First-principles data

1. KCN (Pmmn): DFT (PBE) modulus of elasticity in shear (isotropic) 5.31 GPa, polycrystalline Young's modulus E 14.3 GPa, effective isotropic Poisson ratio 0.343
2. Ca2Pb3(AsO4)3Cl (P63/m): r2SCAN meta-GGA n(As 4p) per atom summed over filled states 1.2, VBM-referenced center of mass of the occupied As 4p partial DOS -4.79 eV, n(O 2p) per atom summed over filled states 5.0, VBM-referenced center of mass of the occupied O 2p partial DOS -2.59 eV, n(Cl 3p) per atom summed over filled states 5.5, VBM-referenced center of mass of the occupied Cl 3p partial DOS -1.64 eV